Rb2PbNpS4 (P2/m)
functional: r2SCAN+rVV10
energy above the ground-state hull: 0.0 meV/atom
energy of cohesion: 4.23 eV atom⁻¹
calculated density: 5.36 g cm⁻³
spin-orbit-corrected formation energy per atom: -1.448 eV atom⁻¹

titanium pyroarsenate (TiAs$_{2}$O$_{7}$) (P2$_{1}$/c)
functional: r2SCAN meta-GGA
energy above the ground-state hull: 0.0 meV/atom
energy of cohesion: 4.93 eV atom⁻¹
calculated density: 3.75 g cm⁻³

CuGdPbSe$_{3}$ (Cmcm)
functional: r2SCAN+rVV10
energy above the ground-state hull: 2 meV/atom
energy of cohesion: 4.44 eV atom⁻¹
calculated density: 7.62 g cm⁻³
spin-orbit-corrected formation energy per atom: -1.130 eV atom⁻¹
experiment: CuGdPbSe3 (orthorhombic): density 7.523 g/cm³ (calculated from X-ray cell)

ZrTlRbBr$_{6}$ (P$\bar{3}$1c)
functional: r2SCAN+rVV10
energy above the ground-state hull: 72 meV/atom
energy of cohesion: 3.55 eV atom⁻¹
calculated density: 4.19 g cm⁻³
spin-orbit-corrected formation energy per atom: -1.518 eV atom⁻¹

CaSnTeO6 (P312)
functional: r2SCAN meta-GGA
energy above the ground-state hull: 0.0 meV/atom
energy of cohesion: 4.69 eV atom⁻¹
calculated density: 5.25 g cm⁻³
spin-orbit-corrected formation energy per atom: -1.937 eV atom⁻¹

PuLi$_{2}$GeSe$_{4}$ (P2/m)
functional: r2SCAN meta-GGA
energy above the ground-state hull: 91 meV/atom
energy of cohesion: 3.72 eV atom⁻¹
calculated density: 5.93 g cm⁻³
spin-orbit-corrected formation energy per atom: -1.175 eV atom⁻¹

KTlReF6 (P-31c)
functional: r2SCAN meta-GGA
energy above the ground-state hull: 38 meV/atom
energy of cohesion: 4.22 eV atom⁻¹
calculated density: 5.33 g cm⁻³
spin-orbit-corrected formation energy per atom: -2.442 eV atom⁻¹

beta-uranyl sulfate
functional: r2SCAN meta-GGA
energy above the ground-state hull: 0.0 meV/atom
energy of cohesion: 5.55 eV atom⁻¹
calculated density: 4.89 g cm⁻³
spin-orbit-corrected formation energy per atom: -2.379 eV atom⁻¹
experiment: formation enthalpy -1845.6 kJ/mol, or -2.391 eV/atom (β, 298.15 K, solution calorimetry); UO2(SO4) (phase not stated): density 5.24 g/cm³

BiEuO$_{2}$I (P2$_{1}$/m)
functional: r2SCAN meta-GGA
energy above the ground-state hull: 47 meV/atom
energy of cohesion: 4.25 eV atom⁻¹
calculated density: 7.04 g cm⁻³
spin-orbit-corrected formation energy per atom: -1.885 eV atom⁻¹

ScYBrCl$_{2}$ (C2/m)
functional: r2SCAN+rVV10
energy above the ground-state hull: 20 meV/atom
energy of cohesion: 4.53 eV atom⁻¹
calculated density: 3.52 g cm⁻³

PbO (I4/m)
functional: r2SCAN+rVV10
energy above the ground-state hull: 124 meV/atom
energy of cohesion: 4.12 eV atom⁻¹
calculated density: 8.26 g cm⁻³
spin-orbit-corrected formation energy per atom: -1.035 eV atom⁻¹
experiment: PbO (litharge (tetragonal), P4/nmm): density 9.3 g/cm³; PbO (phase not stated): cohesive energy 661.5 kJ/mol (298.15 K, atomisation enthalpy at 298 K); PbO (red, P4/nmm): formation enthalpy -1.14 eV/atom (298 K)

Zn$_{2}$HgSrF$_{8}$ (I$\bar{4}$)
functional: r2SCAN meta-GGA
energy above the ground-state hull: 27 meV/atom
energy of cohesion: 3.75 eV atom⁻¹
calculated density: 5.77 g cm⁻³
spin-orbit-corrected formation energy per atom: -2.725 eV atom⁻¹

SrAg2CuF6 (P21/c)
functional: r2SCAN+U
energy above the ground-state hull: 70 meV/atom
calculated density: 5.45 g cm⁻³

NbNaKOF$_{5}$ (P4/nmm)
functional: r2SCAN meta-GGA
energy above the ground-state hull: 9 meV/atom
energy of cohesion: 4.97 eV atom⁻¹
calculated density: 2.96 g cm⁻³

PuPtBaS$_{3}$ (Cmcm)
functional: r2SCAN meta-GGA
energy above the ground-state hull: 72 meV/atom
energy of cohesion: 5.06 eV atom⁻¹
calculated density: 7.96 g cm⁻³
spin-orbit-corrected formation energy per atom: -1.730 eV atom⁻¹

EuBa$_{2}$I$_{6}$ (P$\bar{6}$2m)
functional: r2SCAN+rVV10
energy above the ground-state hull: 0.0 meV/atom
energy of cohesion: 3.75 eV atom⁻¹
calculated density: 5.58 g cm⁻³
spin-orbit-corrected formation energy per atom: -1.996 eV atom⁻¹